First-principles data

DFT (r2SCAN) gives Mg4Ni5Sn6 (R3m) a density of states at the Fermi level of 0.46 per eV per atom.
DFT (r2SCAN) gives La5Sn3S (P63/mcm) a density of states at the Fermi level of 0.49 per eV per atom.
DFT (r2SCAN) predicts that C1b AuMnSb has a density of states at the Fermi level of 0.065 per eV per atom.
DFT (r2SCAN) predicts that TaW2Mo (Imm2) has a density of states at the Fermi level of 0.37 per eV per atom.
DFT (r2SCAN) predicts that Ca2Ga4IrNi3 (P-4m2) has a density of states at the Fermi level of 0.46 per eV per atom.
DFT (r2SCAN) predicts that GaGeLi (P63mc) has a density of states at the Fermi level of 0.010 per eV per atom.
DFT (r2SCAN) gives Au4Cu2Pd3 (C2/m) a density of states at the Fermi level of 0.28 per eV per atom.
DFT (r2SCAN) predicts that Cu2PtY5 (I4/mcm) has a density of states at the Fermi level of 0.95 per eV per atom.
DFT (r2SCAN) predicts that IrO5P (C2/c) has a density of states at the Fermi level of 0.24 per eV per atom.
DFT (r2SCAN) predicts that AuC2Y4 (Cmcm) has a density of states at the Fermi level of 0.47 per eV per atom.
DFT (r2SCAN) predicts that AgAu4Mg2Zn (P4/mmm) has a density of states at the Fermi level of 0.25 per eV per atom.
DFT (r2SCAN) gives Ga4La2MgNi3 (P-4m2) a density of states at the Fermi level of 0.68 per eV per atom.
r2SCAN+rVV10 predicts that Nb2PdS6 (C2/m) has a density of states at the Fermi level of 0.14 per eV per atom.
DFT (r2SCAN) gives CaCoGa2 (Cmcm) a density of states at the Fermi level of 0.67 per eV per atom.
DFT (r2SCAN) gives Ge6Ir7Tm4 (Im-3m) a density of states at the Fermi level of 0.29 per eV per atom.
DFT (r2SCAN) predicts that BNpOP (Pmc21) has a density of states at the Fermi level of 0.12 per eV per atom.
r2SCAN+U gives BaFeO8P2 (C2/m) a density of states at the Fermi level of 0.24 per eV per atom.
DFT (r2SCAN) gives Y3Ni4Ga4 (Immm) a density of states at the Fermi level of 0.66 per eV per atom.
r2SCAN+U predicts that Pa2NpO6 (P-3m1) has a density of states at the Fermi level of 0.31 per eV per atom.
DFT (r2SCAN) gives Ru2ScSn (P4/mmm) a density of states at the Fermi level of 0.46 per eV per atom.
DFT (r2SCAN) gives GaPZr3 (Cmcm) a density of states at the Fermi level of 0.51 per eV per atom.
DFT (r2SCAN) predicts that Ag2IrLa4Pt (P2/m) has a density of states at the Fermi level of 0.71 per eV per atom.
DFT (r2SCAN) predicts that Sr2AgAu3Al4 (P-4m2) has a density of states at the Fermi level of 0.45 per eV per atom.
DFT (r2SCAN) predicts that BaGa2Sc (P4/mmm) has a density of states at the Fermi level of 0.69 per eV per atom.